DFT results

DD-r2SCANH with spin-orbit coupling run on orthorhombic La2ZnO4 in #64 finished: Eg^dir − Eg (DD-r2SCANH) = 0.00 eV
DD-r2SCANH with spin-orbit coupling run on HfSe2 in P-3m1 finished: Eg^dir − Eg (DD-r2SCANH) = 1.08 eV